{"compound": "β-Bi₂O₃", "system": "Pb substitutional on Bi (PbBi)", "method": "r²SCAN with HSE06 band edges", "zero phonon line (electron capture at charge 0) [eV]": 1.71, "relaxation energy (electron capture at charge 0) [eV]": 0.81, "mean phonon energy (electron capture at charge 0) [meV]": 49, "lower bound on the Huang Rhys factor (electron capture at charge 0)": 16.6, "classical barrier to nonradiative capture (electron capture at charge 0) [eV]": 0.25, "emission peak if radiative (electron capture at charge 0) [eV]": 0.90}